Simulation summary

| crystal | space group | method | result |
|---|---|---|---|
| Mg3SeTe2 | P3m1 | PBEsol | unit-cell volume (Z = 2) 370.2 Å³ |
| CrRuP | Pnma | r²SCAN | unit-cell volume (12 atoms) 160.6 Å³ |
| TiPtSi | F-43m | r²SCAN | unit-cell volume 202.0 Å³; number of formula units Z 4 |
| monoclinic Br2I3La2 | No. 11 | r²SCAN+D4 | unit-cell volume (14 atoms) 518.3 Å³ |
| trigonal Na2Tl7 | No. 162 | r²SCAN | unit-cell volume (Z = 1) 258.3 Å³; volume per atom 28.70 Å³ |
| tetragonal GeHf2O8Si | No. 119 | SevenNet-l3i5 (machine-learned potential) | unit-cell volume 273.8 Å³; number of formula units Z 2 |
| tetragonal Cu2LiNi | No. 123 | r²SCAN | unit-cell volume 44.46 Å³; number of formula units Z 1; volume per atom 11.12 Å³ |
| orthorhombic AgAl2Au6 | No. 69 | PBEsol | unit-cell volume (Z = 4) 593.4 Å³ |
| α-NaFeO2 | R-3m | r²SCAN+U | unit-cell volume (hexagonal axes, 12 atoms) 127.4 Å³ |
| rhombohedral molybdenum disulfide | - | LDA | unit-cell volume (hexagonal axes) 151.5 Å³; number of formula units Z 3; volume per atom 16.83 Å³ |
| tetragonal ordered Sr0.5Ca0.5WO4 | No. 82 | SevenNet-l3i5 (machine-learned potential) | unit-cell volume 347.7 Å³; number of atoms in the cell 24 |
| orthorhombic zinc metasilicate (ZnSiO3) | No. 67 | HSE06 | unit-cell volume 560.8 Å³; number of atoms in the cell 40; volume per atom 14.02 Å³ |
| monoclinic AlBNP | No. 8 | rev-vdW-DF2 | unit-cell volume (16 atoms) 205.2 Å³ |
| ThSn2F8 | C2/m | r²SCAN+rVV10 | unit-cell volume 322.3 Å³; number of formula units Z 2 |
| cubic AgCl6FrGaK | No. 216 | PET-MAD-S 1.6 (machine-learned potential) | unit-cell volume 1064 Å³; number of atoms in the cell 40; volume per atom 26.61 Å³ |
| cubic Al2CoTi | No. 225 | PW91 | unit-cell volume 222.8 Å³; number of atoms in the cell 16; volume per atom 13.93 Å³ |
| W4Se7Te | P3m1 | PBE+D3(BJ) | unit-cell volume 244.5 Å³; number of atoms in the cell 12; volume per atom 20.38 Å³ |
| YTiO | P4/nmm | HSE06 | unit-cell volume (Z = 2) 91.93 Å³; volume per atom 15.32 Å³ |
| tetragonal Cs2Ge4Ni4Sr | No. 139 | r²SCAN+rVV10 | unit-cell volume 584.1 Å³; number of atoms in the cell 22; volume per atom 26.55 Å³ |
| monoclinic MoSeTe | No. 6 | r²SCAN+rVV10 | unit-cell volume 141.6 Å³; number of atoms in the cell 6 |
| AcAsS | Pnma | r²SCAN+D4 | unit-cell volume (Z = 4) 310.4 Å³; volume per atom 25.87 Å³ |
| monoclinic Al2Mn2Sb | No. 12 | r²SCAN | unit-cell volume (Z = 2) 174.6 Å³ |
| trigonal Al3InP2Sb2 | No. 156 | rMS-RPBEl | unit-cell volume 213.2 Å³; number of formula units Z 1; volume per atom 26.65 Å³ |
| trigonal EuO8P2Rb3 | No. 164 | r²SCAN | unit-cell volume (Z = 1) 232.7 Å³ |
| alpha-quartz SiO2 | P3121 | r²SCAN | unit-cell volume 113.9 Å³; number of formula units Z 3; volume per atom 12.65 Å³ |
| trigonal Cu2HfP2 | No. 164 | optB88-vdW | unit-cell volume (Z = 1) 77.68 Å³ |
| cubic CoCu6O8 | No. 225 | r²SCAN+U | unit-cell volume 736.2 Å³; number of atoms in the cell 60 |
| tetragonal Co4Fe3Ga | No. 123 | PET-OMat-S (machine-learned potential) | unit-cell volume 93.26 Å³; number of formula units Z 1; volume per atom 11.66 Å³ |
| PbZnS2 | P3m1 | rev-vdW-DF2 | unit-cell volume 186.2 Å³; number of atoms in the cell 8 |
| monoclinic F5Li2Mo | No. 12 | r²SCAN+U | unit-cell volume (Z = 2) 189.3 Å³ |
| tetragonal Cu2GeMgSe4 | No. 82 | r²SCAN | unit-cell volume (Z = 2) 361.9 Å³ |
| hexagonal InLaPd2 | No. 194 | r²SCAN | unit-cell volume (8 atoms) 176.8 Å³ |